Computed values

[DFT-PBEsol] FrAgSnF6 [#149]: electron effective mass = 0.61 m_e
[DFT-r2SCAN] Zr2Co3Si [#194]: imaginary part of the dielectric constant due to interband transitions at 3 eV = 17, imaginary part of the dielectric constant due to interband transitions at 5 eV = 8.7
[r2SCAN+rVV10] CaSb4Te7 [#164]: elastic shear modulus = 20 GPa, Young's modulus of elasticity = 50 GPa
[DFT-r2SCAN] K2TlYO4 [#10]: electric field gradient (EFG) V_zz at thallium nuclei = 10.9 ×10²¹ V/m², Tl-site field-gradient asymmetry parameter = 0.40, electric field gradient (EFG) V_zz at yttrium nuclei = 6.69 ×10²¹ V/m², Y-site field-gradient asymmetry parameter = 0.71
[r2SCAN+U] CdRhPuO6 [P-31c]: cell volume per atom = 12.9 Å³ per atom
[r2SCAN + SOC] Mo4Fe3 [#191]: MAE density = 3.88 MJ/m³, MCA energy = 0.78 meV per magnetic atom
[N12] AgIn3P2Te2 [#115]: lowest zone-center optical phonon frequency (negative if imaginary) = 26.03 cm-1
[r2SCAN + SOC] Cs4Zn2PbSn [#38]: hole-band spin splitting = 12 meV, valence-band spin-splitting coefficient α = 0.27 eV Å, spin splitting Δ_CB = 13 meV, spin-splitting coefficient α_CB = 0.14 eV Å